First-principles data

* tetragonal ordered Ni3Sn0.25Ge0.75 (No. 123): r2SCAN meta-GGA C11 302 GPa, C12 157 GPa, C13 161 GPa, C33 300 GPa, C44 116 GPa, C66 115 GPa
* C6H8O4Zn (P-1): r2SCAN+rVV10 C24 -4.2 GPa, C25 -1.8 GPa, C26 7.0 GPa, C34 -3.6 GPa, C35 -2.5 GPa, C36 3.0 GPa
* monoclinic O17 P6 Sr2 (No. 4): r2SCAN meta-GGA C44 21.3 GPa, C55 36.0 GPa, C66 20.1 GPa, C15 3.2 GPa, C25 2.4 GPa, C35 -7.9 GPa
* monoclinic As1 P3 (No. 6): r2SCAN+rVV10 C11 156 GPa, C12 22.1 GPa, C13 -12.1 GPa, C22 166 GPa, C23 74.4 GPa, C33 84.2 GPa
* orthorhombic Ba2 Ga1 Sc1 Te5 (No. 36): r2SCAN+rVV10 and r2SCAN C44 12.2 GPa, C55 31.5 GPa, C66 21.5 GPa
* monoclinic La5 Sb6 Sr1 (No. 12): r2SCAN+rVV10 C11 84.7 GPa, C12 30.1 GPa, C13 43.0 GPa, C22 84.7 GPa, C23 43.0 GPa, C33 71.6 GPa
* monoclinic Al2 Ge1 O7 Sr2 (No. 4): r2SCAN meta-GGA C46 -0.2 GPa
* monoclinic Ca7 Mg2 N6 (No. 12): r2SCAN meta-GGA C11 112 GPa, C12 60.9 GPa, C13 54.1 GPa, C22 142 GPa, C23 63.7 GPa, C33 132 GPa
* monoclinic Mg8 Ru1 Zn2 (No. 12): r2SCAN meta-GGA C11 80.4 GPa, C12 15.6 GPa, C13 29.0 GPa, C22 96.1 GPa, C23 34.7 GPa, C33 102 GPa
* triclinic C34H32CoN6O6 (No. 2): r2SCAN+rVV10 C45 -8.8 GPa, C46 -2.1 GPa, C56 3.6 GPa
* hexagonal zirconium diselenide (No. 186): r2SCAN+rVV10 C11 116 GPa, C12 25.1 GPa, C13 9.3 GPa, C33 35.2 GPa, C44 6.9 GPa
* Sr2NiCu (P63/mmc): r2SCAN+rVV10 C11 64.1 GPa, C12 26.9 GPa, C13 11.0 GPa, C33 38.2 GPa, C44 4.6 GPa
* trigonal Ba1 Se3 Y2 (No. 164): r2SCAN+rVV10 C11 111 GPa, C12 34.3 GPa, C13 54.9 GPa, C33 104 GPa, C44 56.5 GPa, C14 25.3 GPa
* orthorhombic C1 P1 Zr3 (No. 63): r2SCAN meta-GGA C11 326 GPa, C12 102 GPa, C13 93.6 GPa, C22 236 GPa, C23 115 GPa, C33 317 GPa
* In2AlF5 (I4mm): r2SCAN+rVV10 C11 19.7 GPa, C12 16.5 GPa, C13 13.5 GPa, C33 19.4 GPa, C44 3.1 GPa, C66 2.0 GPa
* NiMnIn2O6 (P21/c): r2SCAN+U C46 -0.6 GPa
* monoclinic Al1 Sc1 Zn4 (No. 12): r2SCAN meta-GGA C46 19.1 GPa
* orthorhombic Cs2 Pd1 Se2 (No. 71): r2SCAN+rVV10 C11 84.4 GPa, C12 20.4 GPa, C13 14.9 GPa, C22 40.7 GPa, C23 21.1 GPa, C33 52.6 GPa
* monoclinic S6 Ta2 V1 (No. 8): r2SCAN+rVV10 C46 2.7 GPa
* monoclinic Ba1 Ca2 Sr1 Te4 (No. 10): r2SCAN+rVV10 C11 66.4 GPa, C12 19.8 GPa, C13 26.7 GPa, C22 66.0 GPa, C23 26.7 GPa, C33 61.0 GPa
* triclinic C16H11NO2 (No. 2): r2SCAN+rVV10 C11 18.8 GPa, C12 12.8 GPa, C13 18.4 GPa, C22 35.4 GPa, C23 27.5 GPa, C33 48.2 GPa
* orthorhombic Al5 Au2 La1 (No. 71): r2SCAN meta-GGA C11 165 GPa, C12 71.2 GPa, C13 61.2 GPa, C22 169 GPa, C23 65.5 GPa, C33 191 GPa
* monoclinic Au1 La1 S2 (No. 7): r2SCAN+rVV10 C44 5.5 GPa, C55 16.7 GPa, C66 5.5 GPa, C15 -3.8 GPa, C25 -4.7 GPa, C35 -4.6 GPa
* trigonal Ba1 F6 In1 Mo1 (No. 147): r2SCAN+U C11 82.2 GPa, C12 47.3 GPa, C13 21.7 GPa, C33 19.5 GPa, C44 8.8 GPa, C14 -0.8 GPa
* Mn4FeGe (Cmmm): r2SCAN meta-GGA C44 106 GPa, C55 20.4 GPa, C66 111 GPa
* orthorhombic Ga2 Hf3 Nb1 (No. 65): r2SCAN meta-GGA C11 190 GPa, C12 84.5 GPa, C13 114 GPa, C22 212 GPa, C23 86.8 GPa, C33 183 GPa
* orthorhombic ordered Ba0.5Ca2.5Ag (No. 71): r2SCAN meta-GGA C11 25.1 GPa, C12 16.9 GPa, C13 17.2 GPa, C22 34.6 GPa, C23 19.9 GPa, C33 24.5 GPa
* hexagonal Hf6 Ru1 Sb2 (No. 189): r2SCAN meta-GGA C11 216 GPa, C12 108 GPa, C13 90.1 GPa, C33 193 GPa, C44 86.8 GPa
* Zr2TiN2 (C2/m): r2SCAN meta-GGA C11 406 GPa, C12 94.9 GPa, C13 121 GPa, C22 386 GPa, C23 122 GPa, C33 363 GPa
* orthorhombic Cu3 Sr1 Zn1 (No. 74): r2SCAN meta-GGA C44 13.9 GPa, C55 35.6 GPa, C66 31.6 GPa
* BaLaAgO3 (P21/m): r2SCAN meta-GGA C11 90.1 GPa, C12 65.1 GPa, C13 62.3 GPa, C22 121 GPa, C23 60.0 GPa, C33 127 GPa
* triclinic Cu1 F12 V2 (No. 2): r2SCAN+rVV10 C44 15.8 GPa, C55 18.2 GPa, C66 15.4 GPa, C14 -1.1 GPa, C15 -1.0 GPa, C16 1.8 GPa